With r2SCAN+rVV10, we obtain for the (1 1 0) facet of TlGaTe2 (thallium gallium telluride) (I4/mcm, tetragonal) (terminated by a half-occupied layer of Tl over Te, from the bulk band edges) a conduction band minimum below the vacuum level of 3.66 eV. Calculations on Cr3RuRh2 (P4/mmm) with DFT (r2SCAN) yield a CIE 1976 lightness of 83, an a* of 5, a b* of 5 and a chroma in the CIE L*a*b* colour space of 7. Calculations on Cu2HfP2 (P-3m1) (at 4 GPa) with hybrid DFT (HSE06) yield a frequency of the lowest Γ-point optical mode (negative values denote imaginary frequencies) of 115.2 1/cm. With DFT (r2SCAN), we obtain for YIrP (I41md) a CIE 1976 lightness of 74, an a* of -3, a b* of 2 and a chroma in the CIE L*a*b* colour space of 3. Calculations on mobile holes (h⁺) in Li3GaB2O6 (P-1, triclinic) with r2SCAN with spin–orbit coupling (remark: The holes are so heavy that they may hop rather than move in bands, which the calculation assumes) yield a maximum PF/τ at 300 K of 6.1 ×10¹⁰ W/(m K² s), a maximum PF/τ at 600 K of 6.5 ×10¹⁰ W/(m K² s) and a maximum PF/τ at 900 K of 6.0 ×10¹⁰ W/(m K² s). With DFT (r2SCAN), we obtain for Fe5Co6Rh (Cmmm) a shortest Fe–Co bond length of 2.44 Å and a shortest Co–Rh bond length of 2.51 Å. With r2SCAN+rVV10, we obtain for AuSn4(110) [Ccce] on top of CdSe(10-10) [P63mc] a d_min (film–substrate) of 2.71 Å and an interface dipole (ID) of -0.59 eV. With DFT (r2SCAN), we obtain for intermetallic FePt5 (Amm2, orthorhombic) a per-atom electron population of the occupied Fe(3d) states of 6.4, an occupied Fe 3d band centre relative to E_F of -3.83 eV, a per-atom electron population of the occupied Pt(5d) states of 9.0 and an occupied Pt 5d band centre relative to E_F of -3.46 eV. Calculations on lithium replacing cadmium in HgCdTe2 (mercury cadmium telluride) (P3m1, trigonal) with r2SCAN+rVV10 with HSE06 band edges yield an ε(-1/0) − E_v of 0.04 eV and an E_c − ε(-1/0) of 0.57 eV. Calculations on Rb2NaI3 (rubidium sodium iodide) (Immm, orthorhombic) with r2SCAN+rVV10 yield a ΔE_hull of 28 meV/atom, a crystal binding energy relative to isolated atoms of 2.80 eV per atom, a volumetric mass density of 3.68 g/cm³ and an energy of formation including the spin-orbit interaction of -1.589 eV per atom. With DFT (LDA), we obtain for Ga2BNP2 (Cm) (remark: doubtful: the gap is so narrow that the bands may be inverted) an electron effective mass of 0.35 m_0. With r2SCAN+rVV10, we obtain for AuInTe2 (gold indium telluride) (I-42d, tetragonal) a bulk elastic modulus of 52 GPa. Calculations on intermetallic Nb2V3Mo2 (R-3m, rhombohedral) with DFT (r2SCAN) yield a shear modulus of 57.0 GPa, a Young's modulus of 155 GPa, a Poisson's ratio ν of 0.36, a volumetric mass density of 8.18 g/cm³, a modulus of hydrostatic compression of 186 GPa and an elastic anisotropy index Aᵁ of 1.1. With DFT (r2SCAN), we obtain for intermetallic Fe7Co (Immm, orthorhombic) a σ_abs/V for a small spherical nanoparticle in water at λ = 400–700 nm of 15 μm²/μm³ and a σ_abs/V for a small spherical nanoparticle in water at λ = 700–1350 nm of 6.1 μm²/μm³. Calculations on the (1 0 0) facet of MgHf9Ga2Sb4 (magnesium hafnium gallium antimonide) (I-42m, tetragonal) with r2SCAN+rVV10 yield a γ_surf of 1.73 J/m^2. With DFT (r2SCAN), we obtain for intermetallic Li6Au5Zn (C2/m, monoclinic) a real part ε_1 of the complex permittivity for 633 nm light of -19 and an optical dielectric constant (imaginary part, 633 nm) of 9.0.